Calculated properties

[DD-r²SCANH] BPO₄ [Pc, no. 7]: theoretical bandgap = 11.7 eV
[r²SCAN with independent particles and HSE06's gap] RbNbS₃ [Cmc2₁, no. 36], gap: HSE06, wavelength: 589, thickness: 500: independent-particle electronic dielectric constant = 6.80
[HSE06@PBE] K₂ZnZrSe₄ [F4̄3m, no. 216]: theoretical smallest direct gap = 2.018 eV
[DFT-r2SCAN] BeF₂ [I4̄2d, no. 122]: density ρ = 2.08 g cm⁻³, E_compound − E_competing phases = 7 meV/atom, E_coh per atom = 5.35 eV atom⁻¹; vs lab value: BeF2 (amorphous): density = 1.986 g/cm³ (298 K); BeF2 (phase not stated): cohesive energy = 1502 kJ/mol, or 5.189 eV per atom (atomization energy of the solid)
[DFT-r2SCAN] Ca₃N [R3̄, no. 148]: volume = 28 Å³ per atom
[DFT-r2SCAN] TiNbMoRu [F-43m]: elastic modulus C44 = 73.12 GPa, ħω_p (directional average) = 5.805 eV, orientation-averaged ρλ product = 7.451 10⁻¹⁶ Ω m², VRH Poisson's ratio = 0.315, vL (polycrystal) = 6.211 km s⁻¹, polycrystalline shear wave velocity = 3.230 km s⁻¹
[r²SCAN+D4] B₄H₄S₆ [P1̄, no. 2]: formation energy from the elements = -0.3 eV atom⁻¹
[DFT-r2SCAN] SrCuSn₂ [Cmcm, no. 63]: solar absorptivity of a planar surface = 45 %, plasmonic FOM (−Re ε/Im ε) at 532 nm = 0.00, reflectance at 532 nm = 49 %, visible light transmission (VLT) at 10 nm film thickness = 29 %, ΔR between polarizations at 532 nm = 3 points